Simulation summary

crystal & space group & theory & remark & result \\
\hline
tetragonal LuSbTe & P4/nmm & r²SCAN+rVV10 & - & unit cell volume (6 atoms) 162.7 Å³; volume per atom 27.11 Å³ \\
cubic Zn$_{3}$Ti & Fm-3m & PET-OMat-S (machine-learned potential) & - & unit cell volume (Z = 4) 239.6 Å³; volume per atom 14.98 Å³ \\
orthorhombic Au$_{5}$Co & Cmmm & r²SCAN+rVV10 & not the ground state & unit cell volume 197.6 Å³; number of atoms in the cell 12; volume per atom 16.47 Å³ \\
Sn2GeSi5 & Cm & GFN1-xTB (tight binding) & - & unit cell volume (16 atoms) 388.8 Å³; volume per atom 24.30 Å³ \\